1. Hf2CrN3 (space group Immm): PBEsol+DMFT largest lasting moment of a d shell in the paramagnet 2.378 μB, largest instantaneous moment of a d shell 2.798 μB